Calculated properties

[r2SCAN+U] O15V7 (Cm): calculated band-gap energy = 1.11 eV